Task: estimate the r2SCAN result for LiTiO$_2$ [I4$_1$/amd].
Answer: conventional cell volume (Z = 4) 138.0 Å³ and volume per atom 8.624 Å³

Task: estimate the r2SCAN result for BeHgCuTe$_3$ [Imm2].
Answer: conventional cell volume (12 atoms) 325.8 Å³ and volume per atom 27.15 Å³

Q: What does r2SCAN give for Ca$_4$Ag [I$\bar{4}$2d]?
A: The conventional cell volume (20 atoms) is 751.8 Å³.

Q: What does LDA give for orthorhombic tin monoselenide [Pnma]?
A: The conventional cell volume (8 atoms) is 205.2 Å³ and the volume per atom is 25.65 Å³.

Task: estimate the r²SCAN+D3(BJ)-ATM result for HfTe$_2$S [P2$_1$/m].
Answer: conventional cell volume (Z = 2) 205.0 Å³

Q: What does BEEF-vdW give for Co3NiGa2 [P-3m1]?
A: The conventional cell volume is 70.34 Å³, the number of atoms in the cell is 6 and the volume per atom is 11.72 Å³.

Task: estimate the PBE result for KMnP [P4/nmm] (remark: not the ground state).
Answer: conventional cell volume 153.6 Å³ and number of formula units Z 2

Q: What does r²SCAN+D3(BJ) give for CdGa$_2$SnO$_6$ [P$\bar{3}$m1]?
A: The conventional cell volume is 120.5 Å³ and the number of formula units Z is 1.

Q: What does r2SCAN give for Ti$_5$Ge$_3$ [P6$_3$/mcm]?
A: The conventional cell volume is 256.3 Å³, the number of formula units Z is 2 and the volume per atom is 16.02 Å³.

Task: estimate the LDA result for PbSn4Se5 [C2/m].
Answer: conventional cell volume (Z = 2) 518.5 Å³

Q: What does r2SCAN give for Ti$_6$Pb$_2$O [P$\bar{3}$m1]?
A: The conventional cell volume is 149.5 Å³, the number of formula units Z is 1 and the volume per atom is 16.61 Å³.

Task: estimate the r2SCAN result for In3Ga5C6 [Pm].
Answer: conventional cell volume 203.2 Å³ and number of atoms in the cell 14

Q: What does r2SCAN give for Si4CN4 [Pna21]?
A: The conventional cell volume (36 atoms) is 382.0 Å³.

Q: What does WC give for ordered AlP$_{0.25}$As$_{0.5}$Sb$_{0.25}$ [I$\bar{4}$2m]?
A: The conventional cell volume (16 atoms) is 385.4 Å³.

Q: What does PBEsol give for Al2LuO6Y [P-3m1]?
A: The conventional cell volume is 113.7 Å³, the number of formula units Z is 1 and the volume per atom is 11.37 Å³.

Task: estimate the r²SCAN+U result for MnFe(BO$_3$)$_2$ [P$\bar{1}$].
Answer: conventional cell volume (Z = 1) 90.30 Å³ and volume per atom 9.030 Å³

Task: estimate the PBEsol result for Fe$_3$Ir$_2$PdNi$_6$ [Pmm2].
Answer: conventional cell volume 140.3 Å³ and number of formula units Z 1

Q: What does PBE give for KScHf$_2$O$_6$ [Amm2]?
A: The conventional cell volume is 280.0 Å³ and the number of formula units Z is 2.

Task: estimate the PBEsol result for VMnCoGe [P4mm].
Answer: conventional cell volume (4 atoms) 46.20 Å³ and volume per atom 11.55 Å³

Q: What does EAM (force field) give for AlCo3 [Pm-3m]?
A: The conventional cell volume (4 atoms) is 49.63 Å³.

Q: What does PBE give for PdTe2 [P-3m1]?
A: The conventional cell volume (3 atoms) is 78.44 Å³ and the volume per atom is 26.14 Å³.

Q: What does r²SCAN+D3(BJ) give for Nb2WTiO8 [Cmmm]?
A: The conventional cell volume (Z = 2) is 270.0 Å³.

Task: estimate the HSE06 result for RuCoCu$_2$Al$_2$ [Fmm2].
Answer: conventional cell volume (Z = 4) 322.3 Å³

Q: What does MACE-MPA-0 (machine-learned potential) give for Au$_4$ZrS$_4$ [I$\bar{4}$2m]?
A: The conventional cell volume is 415.5 Å³, the number of formula units Z is 2 and the volume per atom is 23.09 Å³.

Q: What does r2SCAN give for SrAlSi$_2$ [P$\bar{3}$m1]?
A: The conventional cell volume is 183.3 Å³, the number of formula units Z is 2 and the volume per atom is 22.91 Å³.

Q: What does LDA give for ZrMo$_2$C$_3$ [P6$_3$/mmc]?
A: The conventional cell volume (Z = 2) is 128.2 Å³.

Q: What does PBEsol give for LuV$_2$ [P6/mmm]?
A: The conventional cell volume (Z = 1) is 51.43 Å³.

Q: What does PBEsol give for Rb$_2$KIn$_3$Sb$_2$ [R$\bar{3}$m]?
A: The conventional cell volume (hexagonal axes) is 813.7 Å³ and the number of formula units Z is 3.

Q: What does HISS give for insizwaite (platinum dibismuthide)?
A: The conventional cell volume is 301.3 Å³, the number of formula units Z is 4 and the volume per atom is 25.11 Å³.

Task: estimate the r2SCAN result for BaPbTi2O6 [R3m].
Answer: conventional cell volume (hexagonal axes) 383.7 Å³ and number of formula units Z 3

Task: estimate the TPSS result for body-centered cubic tin.
Answer: conventional cell volume (2 atoms) 53.59 Å³ and volume per atom 26.80 Å³

Task: estimate the PET-OMat-S (machine-learned potential) result for CoSb$_6$S$_2$ [P$\bar{6}$2m].
Answer: conventional cell volume (Z = 1) 214.9 Å³